Task: estimate the r2SCAN result for Sr7NiGe (space group P-6m2).
Answer: density 3.04 g cm⁻³, energy relative to the most stable decomposition products 31 meV per atom, energy of cohesion 2.54 eV atom⁻¹ and D(EF) 0.67 per eV per atom

Q: What does r2SCAN give for VFeSi (space group Pnma)?
A: The density is 6.03 g cm⁻³, the energy relative to the most stable decomposition products is 14 meV per atom, the energy of cohesion is 5.09 eV atom⁻¹ and the D(EF) is 0.52 per eV per atom.

Task: estimate the r2SCAN result for NaNbO3 (space group P-1).
Answer: density 4.03 g cm⁻³ and energy of cohesion 5.89 eV atom⁻¹
As measured, NaNbO3 (natroniobite) has a density of 4.4 g/cm³ (natural mineral, specific gravity).

Q: What does r2SCAN+rVV10 give for BaSrH3Cl (space group P3m1)?
A: The density is 3.95 g cm⁻³, the energy relative to the most stable decomposition products is 31 meV per atom and the energy of cohesion is 3.35 eV atom⁻¹.